First-principles data

Formula; Symmetry; Theory; Electron occupation of the 5p subshell per barium atom; Occupied Ba 5p band center relative to the valence band maximum [eV]; Electron occupation of the 1s subshell per hydrogen atom; Occupied H 1s band center relative to the valence band maximum [eV]
BaMgH4; Cmcm; r2SCAN; 6.0; -12.37; 1.6; -2.42